Calculated properties

With r2SCAN+U, we obtain for Ba2NdMoO6 in P-1, #2 an elastic stiffness C44 of 46.5 GPa, an elastic stiffness C55 of 49.9 GPa, an elastic stiffness C66 of 78.2 GPa, an elastic stiffness C14 of 2.5 GPa, an elastic stiffness C15 of -7.5 GPa and an elastic stiffness C16 of -11.3 GPa. Calculations on Mg3MnO4 in Cmmm, #65 with r2SCAN+U yield an elastic stiffness C44 of 129 GPa, an elastic stiffness C55 of 90.0 GPa and an elastic stiffness C66 of 131 GPa. Calculations on HoCuS2 in Pnma with r2SCAN meta-GGA yield an elastic stiffness C11 of 116 GPa, an elastic stiffness C12 of 48.3 GPa, an elastic stiffness C13 of 63.9 GPa, an elastic stiffness C22 of 140 GPa, an elastic stiffness C23 of 50.6 GPa and an elastic stiffness C33 of 140 GPa. With r2SCAN+rVV10, we obtain for La2NiP in Cmcm, #63 an elastic stiffness C11 of 110 GPa, an elastic stiffness C12 of 26.0 GPa, an elastic stiffness C13 of 54.9 GPa, an elastic stiffness C22 of 88.0 GPa, an elastic stiffness C23 of 34.9 GPa and an elastic stiffness C33 of 105 GPa. Calculations on ScTiGa6 in P4/mmm, #123 with r2SCAN meta-GGA yield an elastic stiffness C11 of 131 GPa, an elastic stiffness C12 of 84.5 GPa, an elastic stiffness C13 of 66.1 GPa, an elastic stiffness C33 of 154 GPa, an elastic stiffness C44 of 28.1 GPa and an elastic stiffness C66 of 42.5 GPa. Calculations on Sc3MgAl2 in P4/mmm, #123 with r2SCAN meta-GGA yield an elastic stiffness C11 of 91.8 GPa, an elastic stiffness C12 of 57.1 GPa, an elastic stiffness C13 of 60.7 GPa, an elastic stiffness C33 of 84.3 GPa, an elastic stiffness C44 of 84.7 GPa and an elastic stiffness C66 of 76.0 GPa. Calculations on CdGeO3 in C2/c, #15 with r2SCAN meta-GGA yield an elastic stiffness C11 of 169 GPa, an elastic stiffness C12 of 86.2 GPa, an elastic stiffness C13 of 81.6 GPa, an elastic stiffness C22 of 134 GPa, an elastic stiffness C23 of 92.0 GPa and an elastic stiffness C33 of 207 GPa. Calculations on MgMn2WO6 in P21/c with r2SCAN+U yield an elastic stiffness C46 of 1.8 GPa. Calculations on C6H14N4 in C2/c, #15 with r2SCAN+rVV10 yield an elastic stiffness C46 of -4.2 GPa. Calculations on Mg4NiIr in P4/mmm, #123 with r2SCAN meta-GGA yield an elastic stiffness C11 of 143 GPa, an elastic stiffness C12 of 62.9 GPa, an elastic stiffness C13 of 53.0 GPa, an elastic stiffness C33 of 68.5 GPa, an elastic stiffness C44 of 69.7 GPa and an elastic stiffness C66 of 72.7 GPa. Calculations on Ti2S3 in Cc, #9 with r2SCAN meta-GGA yield an elastic stiffness C11 of 160 GPa, an elastic stiffness C12 of 35.1 GPa, an elastic stiffness C13 of 47.8 GPa, an elastic stiffness C22 of 161 GPa, an elastic stiffness C23 of 47.6 GPa and an elastic stiffness C33 of 148 GPa. With r2SCAN meta-GGA, we obtain for K2Cd(N3)4 in C2/m, #12 an elastic stiffness C44 of 3.9 GPa, an elastic stiffness C55 of 15.3 GPa, an elastic stiffness C66 of 8.5 GPa, an elastic stiffness C15 of 11.6 GPa, an elastic stiffness C25 of 4.3 GPa and an elastic stiffness C35 of -0.2 GPa. With r2SCAN meta-GGA, we obtain for Ba3SrSn4O12 in Pmmm an elastic stiffness C44 of 95.4 GPa, an elastic stiffness C55 of 100 GPa and an elastic stiffness C66 of 101 GPa. With r2SCAN+rVV10, we obtain for HgI3 in C2, #5 an elastic stiffness C46 of -1.1 GPa. With r2SCAN meta-GGA, we obtain for KGa(SeO3)2 in Pnma, #62 an elastic stiffness C44 of 28.0 GPa, an elastic stiffness C55 of 36.5 GPa and an elastic stiffness C66 of 31.7 GPa. With r2SCAN meta-GGA, we obtain for Mo6ZnSi in Pm-3, #200 an elastic stiffness C11 of 476 GPa, an elastic stiffness C12 of 140 GPa and an elastic stiffness C44 of 114 GPa.